Simulation summary

HSE gives K2LaYS4 (P2/m) a calculated band-gap energy of 3.3 eV.

HSE gives monoclinic AlCsSe2 (C2/c) a calculated band-gap energy of 3.8 eV.

HSE gives orthorhombic Po2Rb3Se2Ta (Fmm2) a calculated band-gap energy of 2.1 eV.

B3LYP gives Cu3VS3Se (R3m) a calculated band-gap energy of 2.3 eV.